| formula | space group | system | functional | remark | result |
|---|---|---|---|---|---|
| BeCu15B16PSe31 | P1, triclinic | - | r²SCANh | - | ΔHf -0.23 eV/atom |
| CaInSn2 | P4/mmm | - | DFT-r2SCAN | - | unscreened Drude plasma energy 7.52 eV; minimum Drude plasma frequency over polarization directions 6.85 eV; lowest plasmon excitation energy 12.46 eV; −ε1/ε2 at 633 nm 1.2; solar absorptance αs (opaque) 19 %; visible light transmittance of a 10 nm film 21 % |
| Sn2GaLa5 | I4/mcm, tetragonal | - | DFT-r2SCAN | - | saturation magnetic polarisation Js 0.12 T; spin polarization ratio at the Fermi level 44 % |
| Zn2MgS3 | Imm2, orthorhombic | - | DFT-r2SCAN | - | electric field gradient Vzz at Mg -0.23 ×10²¹ V/m²; Mg-site field-gradient asymmetry parameter 0.39; absolute value of the nuclear quadrupole coupling constant of magnesium 1.09 MHz; Mg NQR frequency ν_NQR (highest line) 0.318 MHz; electric field gradient Vzz at Zn -0.34 ×10²¹ V/m²; Zn-site field-gradient asymmetry parameter 0.82 |
| La6Sr21O26 | Fm-3m, cubic | - | DFT-r2SCAN | - | ρ_calc 5.54 g/cm^3; formation energy ΔEcp relative to the most competing phases 68 meV per atom; cohesive energy per atom 5.43 eV/atom; DOS at EF 0.04 per eV per atom |
| Y3Al5S12 | Ia-3d | - | DFT-r2SCAN | without LO-TO splitting | highest optical phonon frequency at Γ 519 cm^-1 |
| Mo3Mg2O8 | P63mc, hexagonal | at 600 K | r²SCAN+U | - | median MFP of heat-carrying phonons 31 nm; κ-weighted median phonon speed 4.1 km s⁻¹; median τ of heat-carrying phonons 7.9 ps |
| Cr3P4O14 | P-1, triclinic | - | r²SCAN+U | - | atomic volume 11.3 Å3/atom |
| Sc3Hf3MnSb2 | P-62m | - | DFT-r2SCAN | - | DOS at EF with SOC 0.85 per eV per atom |
| Pt3TeSe3 | R3m, rhombohedral | - | DFT-PBEsol | - | 300 K resistivity of 8-nm-wide square nanowires calculated with spin-orbit interaction 34.8 μΩ cm |
| C5H5AgN2O2 | P21/c, monoclinic | - | r²SCAN+rVV10 | - | slope of Eg versus pressure 40.2 meV/GPa; computed volumetric deformation potential of the energy gap -0.89 eV; computed dE_g^dir/d ln V -0.83 eV; bulk modulus (K) 22.2 GPa |
| Ir3NiSi2 | P-4m2, tetragonal | - | DFT-r2SCAN | - | shortest Ir–Si bond length 2.39 Å; shortest Ni–Si bond length 2.39 Å |
| Al3NPAs | Imm2, orthorhombic | -0.5% uniaxial strain along [010] | DFT-PBEsol | - | lowest optical phonon frequency at Γ (imaginary shown as negative) 95.14 cm^-1; κl,avg (300 K) 20.21 W m-1 K-1; isotopically pure lattice thermal conductivity κ_pure at 300 K, averaged over x, y and z 20.21 W m-1 K-1 |
| LiTi2As3O12 | R-3c, rhombohedral | - | r²SCAN shifted to the HSE06 gap | - | absorption threshold for vertical transitions at α = 1 μm⁻¹ 4.78 eV; computed onset energy in excess of the band gap Eg 0.50 eV; absorption threshold for vertical transitions at α = 10 μm⁻¹ 5.00 eV; α at 589 nm (direct transitions only) 0.00 per μm; ideal PCE at 0.5 μm absorber thickness (direct transitions only) 0.0 % |
| WScN3 | P21/m, monoclinic | - | DFT-r2SCAN | - | static εr 22.2 |
| Ba2Rh3 | Cmce | - | DFT-r2SCAN | - | unscreened Drude plasma energy 2.95 eV; minimum Drude plasma frequency over polarization directions 0.96 eV; lowest plasmon excitation energy 9.35 eV; solar absorptance αs (opaque) 43 %; visible light transmittance of a 10 nm film 29 %; width of the hyperbolic region 0.00 eV |